Simulation summary

Formula  Symmetry  System  Method  Remark  Result  experimental value
neptunium tin chloride (NpSnCl$_{6}$)  R$\bar{3}$  -  r2SCAN+rVV10  -  sizes of spin moments (with spin-orbit coupling, Np) 2.73 μB; net spin moment (with spin-orbit coupling) 2.87 μB per formula unit  -
YRhIrSi2  I-4m2  -  r2SCAN  -  states at Fermi level with spin-orbit coupling 0.38 per eV per atom; cohesive energy with spin-orbit coupling 6.19 eV/atom  -
YbPO4  I41/a  at 300 K  r2SCAN  -  frequency below which heat is carried (50%) 67 cm-1; frequency below which heat is carried (90%) 286 cm-1  -
Tl$_{2}$CeP$_{2}$S$_{7}$  P2$_{1}$/c  -  PBE+D3  D3 may have made this false  formation energy -0.78 eV/atom  -
potassium neptunium selenide (KNp$_{2}$Se$_{6}$)  Immm  -  r2SCAN+rVV10  -  field gradient Vzz (K) 0.25 ×10²¹ V/m²; field gradient's asymmetry (K) 0.80; quadrupole coupling size (K) 0.361 MHz; highest NQR line (K) 0.199 MHz  -
manganese tantalum fluoride (MnTa$_{2}$F$_{12}$)  P$\bar{1}$  -  HSEsol  -  largest spin moment on one atom 4.450 μB  -
rubidium tungstate  C2/m  -  r2SCAN  -  formation energy -2.36 eV/atom  -
C$_{3}$H$_{4}$BrN$_{3}$O$_{3}$Pb  Pna2$_{1}$  -  r2SCAN+rVV10  -  electrons per atom (filled shells, O 2p) 4.8; band centre from the valence band top (filled shells, O 2p) -3.60 eV; electrons per atom (filled shells, N 2p) 3.4; band centre from the valence band top (filled shells, N 2p) -5.19 eV; electrons per atom (filled shells, H 1s) 0.5; band centre from the valence band top (filled shells, H 1s) -7.48 eV  -
C2H6N10  P-1  -  r2SCAN + spin-orbit coupling  -  valence spin splitting 0.00 meV; valence spin splitting coefficient α 0.00 eV Å; conduction spin splitting 0.00 meV; conduction spin splitting coefficient α 0.00 eV Å  -
Ag4Sn2Se5  R-3m  -  r2SCAN+rVV10  -  unscreened plasma energy of free electrons 2.45 eV; least unscreened plasma energy over polarisations 1.24 eV; lowest plasmon 14.46 eV; sunlight absorbed by an opaque piece 58 %; daylight through a 10 nm film 31 %; width of hyperbolic range 0.00 eV  -
CuGa3P2Se2  P-4m2  Cu 2p3/2 core level  HSE06  -  binding energy from the valence band top 929.62 eV  -
intermetallic TaCoNiIr  Pmmm  -  r2SCAN  metallic, and in good metals electrons carry most of the heat  bulk over shear modulus 1.85; longitudinal sound speed 5.43 km/s; transverse sound speed 3.04 km/s; mean sound speed 3.38 km/s; Debye temperature 428 K; minimum lattice thermal conductivity 1.2 W/(m K)  -
Rh4PdNi  Amm2  on the lattice of Co4PdNi  r2SCAN  -  density of states within about 0.2 eV of the Fermi level 1.466 states/eV per atom  -
C49 titanium digermanide  -  spin-orbit: if heavy  isotropic Eliashberg theory in r2SCAN  -  superconducting temperature by isotropic Eliashberg theory 0.0 K  -
MoAs2O6  Fmm2  -  r2SCAN+rVV10  -  volume 13.4 Å³/atom  -
intermetallic Ag$_{2}$Au$_{3}$  P$\bar{1}$  -  r2SCAN  -  volume 17.4 Å³/atom  -
tetragonal Sn(101)/hexagonal SrAg$_{5}$(0001) interface, fit 4  -  -  r2SCAN+rVV10  -  work of separation 1.55 J/m²; shortest distance across 2.75 Å; contact potential 0.737 eV  -
rorisite (calcium fluorochloride)  -  (001) facet, Cl-terminated, with Ca beneath  r2SCAN  -  surface energy 0.15 J/m2  -
beta-Ga2Se3  Cc  Se on Ga's site, site 4a at 0.03 0.25 0.5  HSE06  further charges may be stable  transition level above valence band (-1/-2) 1.99 eV; transition level below conduction band (-1/-2) 0.12 eV; transition level above valence band (-2/-3) 2.08 eV; transition level below conduction band (-2/-3) 0.03 eV  -
Ag2HgGeO4  Fmm2  -  r2SCAN  -  absorption of a small sphere in water (400 to 700 nm) 6.5 μm²/μm³; absorption of a small sphere in water (700 to 1350 nm) 3.7 μm²/μm³  -
copper indium oxide (Cu$_{6}$InO$_{8}$)  Fm$\bar{3}$m  Pb$_\text{In}$, substituted fraction x = 1/4  LDA  doubtful: it includes the strain energy of another functional's geometry  substitution energy 1.50 eV  -
potassium lanthanum niobium oxide (KLa$_{2}$NbO$_{6}$)  C2/m  holes  HSE06 + spin-orbit coupling  The holes are so heavy that they may hop rather than move in bands, which the calculation assumes  highest power factor over relaxation time (300 K) 13 ×10¹⁰ W/(m K² s); highest power factor over relaxation time (600 K) 14 ×10¹⁰ W/(m K² s); highest power factor over relaxation time (900 K) 14 ×10¹⁰ W/(m K² s)  -
carbon dioxide  C2  -2% biaxial strain parallel to (001)  PBEsol  -  lowest optical phonon at the zone centre (negative if imaginary) 151.6 cm⁻¹; mean electronic relative permittivity 2.804; long-wavelength refractive index (mean over directions) 1.675  unstrained CO2 (solid, Pa-3): refractive index 1.41 (at 589 nm)
Ag$_{2}$CdSnSeS$_{3}$  Cm  conduction-band electrons  HSE06 + spin-orbit coupling  -  Seebeck coefficient at 600 K (doping 1e+18 per cm³) -348 μV/K; Seebeck coefficient at 600 K (doping 1e+19 per cm³) -166 μV/K; Seebeck coefficient at 600 K (doping 1e+20 per cm³) -54 μV/K  -
Cu$_{2}$CdSnSe$_{2}$S$_{2}$  Fmm2  temp. 300 K  r2SCAN  -  cubic forces at classical thermal displacements percent of harmonic 23; four phonon percent of heat carrying phonons scattering 19; tunnelling percent of conductivity 2  -
thallium silver cobalt bromide (TlAgCoBr$_{4}$)  I$\bar{4}$  -  r2SCAN+U+rVV10 shifted to the HSE06 gap  -  refractive index at 589 nm (across c) 2.08; refractive index at 589 nm (along c) 1.94  -
Na4UMo4O16  I41/a  -  r2SCAN+U  -  magnetisation 0.062 T  -
intermetallic Zr$_{2}$TiRh$_{5}$  Pbam  -  r2SCAN  -  mean Bader basin volume (Zr) 12.2 Å³; mean Bader basin volume (Ti) 9.3 Å³; mean Bader basin volume (Rh) 18.3 Å³  -
AgInSiTe$_{4}$  I$\bar{4}$  -  r2SCAN+D3(BJ)  -  formation energy -0.24 eV/atom  -
praseodymium indate perovskite  -  Sn$_\text{In}$, in the growth environment that most promotes this defect  r2SCAN with HSE06 band edges  further charges may be stable  formation energy with Fermi level in mid gap -0.67 eV  -
Ca3Hg2P4  C2/m  -  PBEsol  -  formation energy -0.74 eV/atom  -
yttrium manganese indium sulfide (YMnInS$_{3}$)  Cmcm  -  r2SCAN  elastically unstable  density 3.97 g/cm³  -